## Ag2F4Na (space group I41/amd)
r2SCAN results
main component Vzz of the EFG tensor at F: 7.68 ×10²¹ V/m²
asymmetry parameter η of the F EFG tensor: 0.42

## La2N3W (space group Immm)
r2SCAN results
main component Vzz of the EFG tensor at La: 5.55 ×10²¹ V/m²
asymmetry parameter η of the La EFG tensor: 0.47
La quadrupolar coupling constant CQ (absolute value): 27.6 MHz
highest NQR transition frequency for La: 5.78 MHz
main component Vzz of the EFG tensor at W: 63.6 ×10²¹ V/m²
asymmetry parameter η of the W EFG tensor: 0.08